At the rVV10 level, defect chalcopyrite HgGa2Se4 (I-4) shows a unit-cell volume (Z = 2) of 377.7 Å³.
According to AM05, Sr2MoO5 (I4mm) has a unit-cell volume of 259.0 Å³, a number of formula units Z of 2 and a volume per atom of 16.19 Å³.
According to PBE, Ni4GeSi3 (Pm) has a unit-cell volume of 100.8 Å³, a number of atoms in the cell of 8 and a volume per atom of 12.60 Å³.
According to TPSS, indium oxide (In2O3) (P63/mmc) has a unit-cell volume of 137.8 Å³ and a number of formula units Z of 2.
At the HSE03+SOC level, WRuIr2 (Amm2) shows a unit-cell volume (Z = 4) of 225.8 Å³.
According to r2SCAN, InAlSi2O6 (P21) has a unit-cell volume (20 atoms) of 320.6 Å³.
At the HSE06 level, Cu6In2N (Fm-3m) shows a unit-cell volume of 489.5 Å³ and a number of atoms in the cell of 36.
At the r2SCAN level, PbTiSe3 (P4mm) shows a unit-cell volume (Z = 1) of 142.6 Å³.
According to HSE06, Ba3Sn2O6 (R3c) has a unit-cell volume (hexagonal axes, Z = 6) of 1191 Å³.
At the r2SCAN-L level, ZnSc2Au (Fm-3m) shows a unit-cell volume (16 atoms) of 304.6 Å³.
According to PBEsol, Cs2PtF4Cl2 (I4/mmm) has a unit-cell volume (18 atoms) of 405.5 Å³.
At the r2SCAN level, Al8As3PSb4 (R-3m) shows a unit-cell volume (hexagonal axes) of 982.2 Å³, a number of atoms in the cell of 48 and a volume per atom of 20.46 Å³.
At the HSE06+D3(BJ) level, VZr2Se3S3 (P1) shows a unit-cell volume of 190.9 Å³, a number of formula units Z of 1 and a volume per atom of 21.21 Å³.
At the r2SCAN level, AgAuI2 (C2/m) shows a unit-cell volume of 281.8 Å³ and a number of formula units Z of 2.
At the PBEsol level, TiSi2O6 (C2) shows a unit-cell volume of 264.3 Å³ and a number of atoms in the cell of 18.
According to PET-OMAD-S (machine-learned potential), TiSiC2 (P3m1) has a unit-cell volume (4 atoms) of 46.38 Å³.
At the r2SCAN level, CaLa2YCo (P4/mmm) shows a unit-cell volume of 165.3 Å³ and a number of formula units Z of 1.
According to PBE+D3(BJ), PdS2 (Pbca) has a unit-cell volume (Z = 4) of 218.7 Å³.
According to r2SCAN, ZnMnO3 (R-3) has a unit-cell volume (hexagonal axes) of 291.6 Å³ and a number of atoms in the cell of 30.
According to PET-OMat-S (machine-learned potential), TiTaC2 (P4/mmm) has a unit-cell volume of 42.99 Å³ and a number of formula units Z of 1.
According to r2SCAN+rVV10, Hf4Ge2Te3 (P63/mmc) has a unit-cell volume (Z = 2) of 431.3 Å³.
At the PET-OMat-S (machine-learned potential) level, V9Ti2Re (Cmmm) shows a unit-cell volume (24 atoms) of 338.0 Å³.
At the r2SCAN level, Bi10O12(SeO4)3 (C2) shows a unit-cell volume (Z = 2) of 1146 Å³.
According to r2SCAN, Rb6SrF8 (Fm-3m) has a unit-cell volume (Z = 4) of 1422 Å³ and a volume per atom of 23.70 Å³.
At the r2SCAN level, KBi2NbO6 (C2/m) shows a unit-cell volume of 630.1 Å³, a number of atoms in the cell of 40 and a volume per atom of 15.75 Å³.
At the r2SCAN+rVV10 level, indium vanadate (InVO4) (I41/amd) shows a unit-cell volume of 291.0 Å³ and a number of atoms in the cell of 24.
According to PET-OMAD-S (machine-learned potential), beta-cobalt aluminide has a unit-cell volume of 22.48 Å³, a number of formula units Z of 1 and a volume per atom of 11.24 Å³.
At the HSE06 level, Ca(OH)F (Pmn21) shows a unit-cell volume of 98.40 Å³, a number of formula units Z of 2 and a volume per atom of 12.30 Å³.
At the r2SCAN level, ZrSeTe (F-43m) (remark: doubtful: two programs disagree under PBEsol) shows a unit-cell volume of 1437 Å³, a number of formula units Z of 16 and a volume per atom of 29.94 Å³.
At the HSE06+D3 level, TlNdO3 (R-3) shows a unit-cell volume (hexagonal axes, 30 atoms) of 449.1 Å³.
According to r2SCAN, Fe2MnGa (Fm-3m) has a unit-cell volume of 204.2 Å³ and a number of formula units Z of 4.
According to r2SCAN+rVV10, PoSe2 (R-3m) has a unit-cell volume (hexagonal axes) of 531.1 Å³ and a number of atoms in the cell of 18.